Simulation summary

K₃TlF₄ (space group Amm2, no. 38) | DFT-r2SCAN | energy offset between the first and second valence bands 2.76 eV
Ca₄Rh₂Zn₃ (space group C2/m, no. 12) | DFT-PBEsol | formation energy per atom -0.35 eV atom⁻¹
La₄AuGa (space group P2₁/m, no. 11) | DFT-r2SCAN | main component V_zz of the EFG tensor at Ga 3.73 ×10²¹ V/m² | η_Q(Ga) 0.32 | Ga NQCC (absolute value) 15.4 MHz | highest Ga NQR frequency 7.84 MHz
ZnBeSe2 (space group Pmn21) | DFT-r2SCAN | minimum beryllium–selenium bond distance d_min 2.23 Å | minimum zinc–selenium bond distance d_min 2.42 Å